Sc2GeSe (Pmmn) by DFT (r2SCAN) => selenium 4p occupation number per atom 4.8, Se 4p-band center vs. E_F (occupied states) -4.27 eV
Ag3BaS3 (#176) by r2SCAN+rVV10 => silver 4d occupation number per atom 9.7, Ag 4d-band center vs. E_F (occupied states) -3.53 eV, barium 5p occupation number per atom 6.0, Ba 5p-band center vs. E_F (occupied states) -12.46 eV, sulfur 3p occupation number per atom 5.1, S 3p-band center vs. E_F (occupied states) -2.51 eV
Ag3Ca6N (#14) by DFT (r2SCAN) => silver 4d occupation number per atom 9.9, Ag 4d-band center vs. E_F (occupied states) -5.07 eV, nitrogen 2p occupation number per atom 4.9, N 2p-band center vs. E_F (occupied states) -2.61 eV
Rb(O2)3 (C2/c) by DFT (r2SCAN) => rubidium 4p occupation number per atom 6.0, DOS-weighted average of E − E_VBM over occupied Rb 4p states -11.06 eV, oxygen 2p occupation number per atom 3.9, DOS-weighted average of E − E_VBM over occupied O 2p states -6.00 eV
Cs2Te2 (#189) by r2SCAN+rVV10 => cesium 5p occupation number per atom 6.0, DOS-weighted average of E − E_VBM over occupied Cs 5p states -8.61 eV, tellurium 5s occupation number per atom 1.8, DOS-weighted average of E − E_VBM over occupied Te 5s states -10.10 eV, tellurium 5p occupation number per atom 4.8, DOS-weighted average of E − E_VBM over occupied Te 5p states -1.39 eV
Ru2Zr (#227) by DFT (r2SCAN) => zirconium 4d occupation number per atom 2.9, Zr 4d-band center vs. E_F (occupied states) -2.50 eV, ruthenium 4d occupation number per atom 7.2, Ru 4d-band center vs. E_F (occupied states) -2.96 eV
C8H8O4Zn (#2) by r2SCAN+rVV10 => oxygen 2p occupation number per atom 4.8, DOS-weighted average of E − E_VBM over occupied O 2p states -3.56 eV
HfPd12Sn3 (P4/mmm) by DFT (r2SCAN) => hafnium 5d occupation number per atom 2.7, Hf 5d-band center vs. E_F (occupied states) -3.30 eV, palladium 4d occupation number per atom 9.3, Pd 4d-band center vs. E_F (occupied states) -3.01 eV, tin 5s occupation number per atom 1.4, Sn 5s-band center vs. E_F (occupied states) -7.70 eV
C16H17NO5 (#2) by r2SCAN+rVV10 => carbon 2p occupation number per atom 2.7, DOS-weighted average of E − E_VBM over occupied C 2p states -5.08 eV, hydrogen 1s occupation number per atom 0.6, DOS-weighted average of E − E_VBM over occupied H 1s states -6.15 eV, oxygen 2p occupation number per atom 4.6, DOS-weighted average of E − E_VBM over occupied O 2p states -3.91 eV
La2MnRu2 (Immm) by DFT (r2SCAN) => lanthanum 5d occupation number per atom 2.2, La 5d-band center vs. E_F (occupied states) -2.16 eV, lanthanum 4f occupation number per atom 0.2, La 4f-band center vs. E_F (occupied states) -1.48 eV, manganese 3d occupation number per atom 5.4, Mn 3d-band center vs. E_F (occupied states) -3.13 eV
ordered Hf0.5Ti0.5N (#141) by DFT (r2SCAN) => hafnium 5d occupation number per atom 2.3, Hf 5d-band center vs. E_F (occupied states) -5.12 eV, titanium 3d occupation number per atom 2.5, Ti 3d-band center vs. E_F (occupied states) -3.53 eV, nitrogen 2p occupation number per atom 4.2, N 2p-band center vs. E_F (occupied states) -5.64 eV
tetragonal RuNb by DFT (r2SCAN) => niobium 4d occupation number per atom 4.0, Nb 4d-band center vs. E_F (occupied states) -3.25 eV, ruthenium 4d occupation number per atom 7.3, Ru 4d-band center vs. E_F (occupied states) -3.24 eV